DFT (r2SCAN) run on CrCuAl2 (P4/mmm) finished: principal EFG component Vzz at the Cr site = -0.81 ×10²¹ V/m², EFG asymmetry parameter η at the Cr site = 0.00, magnitude of CQ(Cr) = 2.93 MHz, highest pure quadrupole resonance frequency of chromium = 1.46 MHz, principal EFG component Vzz at the Cu site = 4.97 ×10²¹ V/m², EFG asymmetry parameter η at the Cu site = 0.00
MACE-MPA-0 (machine-learned potential) run on silver metagermanate (Cmc2_1) finished: minimum optical phonon frequency ω_min at the Γ point (imaginary modes negative) = 20.37 cm^-1
HSE06 with spin–orbit coupling run on Ba2HfO4 (I4/mmm), mobile electrons finished: maximum S²σ/τ at room temperature for abs(S) ≥ 100 μV/K = 3.2 ×10¹⁰ W/(m K² s), maximum S²σ/τ at 600 K for abs(S) ≥ 100 μV/K = 24 ×10¹⁰ W/(m K² s)
DFT (r2SCAN) run on MgZr5N6 (C2/m) finished: daylight transmission at 10 nm thickness = 70 %, bandwidth of hyperbolic dispersion = 0.00 eV, interband ε2 averaged over 800–2500 nm = 24
DFT (r2SCAN) run on Ti2TaMo3 (Cmm2) finished: E_f = -0.04 eV per atom
DFT (r2SCAN) run on ordered YSe0.8S0.2 (I4/mmm) finished: daylight transmission at 10 nm thickness = 72 %, bandwidth of hyperbolic dispersion = 0.00 eV, interband ε2 averaged over 800–2500 nm = 15
r²SCAN+rVV10 run on SrTiO3(100) [Pm-3m] on Sr2Ta2O7(010) [Cmcm], lattice match 2 finished: work of separation per unit area = 1.39 J/m^2, shortest nearest-neighbor distance across the interface = 2.15 Å, interface dipole (ID) = 0.646 eV
MS-PBEl run on sulfuric anhydride (P2_1/c), copper replacing sulfur (Cu_{S}), Cu doping level: 12.5% finished: total magnetization of the cell = 3 μB, maximum local spin moment = 1.078 μB